First-principles data

crystal  symmetry  case  functional  result
PbTiO3  P21/m  -  PET-OMAD-S (machine-learned potential)  lowest zone-centre optic mode frequency (negative when imaginary) -109.2 cm-1
Al5 Co1 Sc3  Amm2  -  DFT-r2SCAN  Sc 3d partial density of states at the Fermi level per eV per Sc atom 0.67; Co 3d partial density of states at the Fermi level per eV per Co atom 0.61; Al 3p partial density of states at the Fermi level per eV per Al atom 0.24
Al4 Ge2 Pt1 Th1  R-3m  -  DFT-r2SCAN  ρλ along the worst axis 65.7 ×10⁻¹⁶ Ω m²
ZnMnTe2  R3m  at 300 K  r²SCAN+rVV10  median phonon MFP for thermal transport 190 nm; median group velocity vg of the heat carriers 1.8 km/s; median phonon scattering time for heat-carrying modes 110 ps